CaGaSn (space group P6₃/mmc) by r2SCAN => energy of formation -0.59 eV/atom
BaGeO2Te (space group Ima2) by r²SCAN+rVV10 => volume 24.4 Å³/atom
RbSn₂As₃O₁₂ (space group R-3), on the lattice of RbSn2P3O12 by PBEsol+D3 => calculated smallest direct gap 2.956 eV
Li₂CuAlAs₂ (space group Ibam) by HSE06 with spin-orbit coupling => excess of the least direct gap over the band gap by HSE06 with spin-orbit coupling 0.46 eV, narrowing of HSE06's band gap by spin-orbit coupling 0.02 eV